When CaMg2Cd6 (Immm, #71) is calculated with r²SCAN+rVV10, the cell volume is 408.1 Å³ and the number of atoms in the cell is 18.
When BaAs2Te2Se6 (P-1, #2) is calculated with hybrid DFT (HSE06), the cell volume (Z = 1) is 351.8 Å³ and the volume per atom is 31.98 Å³.
When CsErCdTe3 (Cmcm, #63) is calculated with DFT (r2SCAN), the cell volume (Z = 4) is 909.4 Å³.
When Na2SnTeO6 (P21/c, #14) is calculated with DFT (r2SCAN), the cell volume (20 atoms) is 227.4 Å³ and the volume per atom is 11.37 Å³.
When Mo4Ru2NiAl9 (P4mm) is calculated with DFT (PBEsol), the cell volume is 229.9 Å³ and the number of formula units Z is 1.
When LiFe2F6 (P42/mnm) is calculated with r²SCAN+U, the cell volume is 198.5 Å³ and the number of atoms in the cell is 18.
We ran DFT (r2SCAN) on Cr6B (P42/nmc, #137) and found that its cell volume (Z = 8) is 646.8 Å³.
When TaMo4 (Fmmm) is calculated with DFT (PBE), the cell volume (Z = 4) is 323.8 Å³.
When Hg6TeSSe4 (Cm) is calculated with SOGGA, the cell volume (Z = 2) is 693.3 Å³.
When CdSiCl6 (R-3, #148) is calculated with MS2, the cell volume (hexagonal axes, Z = 3) is 536.2 Å³.
When Zr3VSe6 (R-3, #148) is calculated with DFT (r2SCAN), the cell volume (hexagonal axes) is 687.9 Å³ and the number of formula units Z is 3.
We ran DFT (PBEsol) on LaPd2Au (R-3m) and found that its cell volume (hexagonal axes, Z = 3) is 246.8 Å³.
When Ca2SnS3 (Immm) is calculated with DFT (PBEsol), the cell volume (Z = 2) is 276.3 Å³.
When TiTa2W2Cr (C2/m, #12) is calculated with DFT (r2SCAN), the cell volume is 194.7 Å³ and the number of formula units Z is 2.
When B6P (R-3m) is calculated with r²SCANh, the cell volume (hexagonal axes, Z = 6) is 364.6 Å³.
We ran DFT (r2SCAN) on KNi2P2 (C2/m) and found that its cell volume is 188.9 Å³, its number of formula units Z is 2 and its volume per atom is 18.89 Å³.
We ran DFT (r2SCAN) on Sr5Pt2Zn5 (Cmcm) and found that its cell volume is 1274 Å³ and its number of formula units Z is 4.
We ran r²SCAN+U on Bi2CoO6 (Pnnm, #58) and found that its cell volume is 241.4 Å³, its number of formula units Z is 2 and its volume per atom is 13.41 Å³.
We ran hybrid DFT (HSE06) on Hf5Pd (P4/mmm) and found that its cell volume is 127.5 Å³ and its number of formula units Z is 1.
We ran hybrid DFT (HSE06) on Be3Hg3SeTe5 (P3m1, #156) and found that its cell volume is 330.7 Å³, its number of atoms in the cell is 12 and its volume per atom is 27.56 Å³.
We ran HSEsol on Na3Bi2(PO4)3 (P63/m) and found that its cell volume is 541.2 Å³, its number of formula units Z is 2 and its volume per atom is 13.53 Å³.
When NaBaPS4 (P21/m, #11) is calculated with r²SCAN+rVV10, the cell volume is 368.5 Å³, the number of formula units Z is 2 and the volume per atom is 26.32 Å³.
When Hf2GaC (R-3m, #166) is calculated with DFT (r2SCAN), the cell volume (hexagonal axes, 12 atoms) is 193.5 Å³ and the volume per atom is 16.12 Å³.
We ran DFT (r2SCAN) on Al2NbO5 (P-1) and found that its cell volume (Z = 4) is 342.7 Å³ and its volume per atom is 10.71 Å³.
We ran DFT (r2SCAN) on ThPt15In2Sn2 (R-3m, #166) and found that its cell volume (hexagonal axes, 60 atoms) is 1005 Å³.
We ran DFT (PBEsol) on Ga3Al5PAs7 (Pm) and found that its cell volume is 360.2 Å³ and its number of atoms in the cell is 16.
When CaMgF4 (I41/a) is calculated with DFT (r2SCAN), the cell volume is 297.1 Å³ and the number of formula units Z is 4.
We ran DFT (r2SCAN) on Mg4ReN5 (I4) and found that its cell volume is 204.6 Å³ and its number of atoms in the cell is 20.
We ran r²SCAN+rVV10 on Y2PIBr (P3m1, #156) and found that its cell volume is 143.8 Å³ and its number of formula units Z is 1.
When Na2NbSbO6 (R3, #146) is calculated with DFT (PBE), the cell volume (hexagonal axes) is 405.3 Å³, the number of formula units Z is 3 and the volume per atom is 13.51 Å³.
When GaAlTeO6 (P-421m, #113) is calculated with DFT (r2SCAN), the cell volume (Z = 2) is 179.8 Å³ and the volume per atom is 9.989 Å³.
When ordered Hf0.75Zr0.25Se2 (Cmmm, #65) is calculated with DFT (PBEsol), the cell volume (24 atoms) is 536.6 Å³.